Formula & Symmetry & Theory & Exciton Bohr radius (Wannier-Mott model) [Å] & Exciton binding energy in the hydrogenic Wannier model [eV] \\
\hline
monoclinic CuZn$_{4}$Te$_{4}$Br & Cm & the Wannier-Mott model (on r2SCAN's masses and permittivity) & 38.2 & 0.026 \\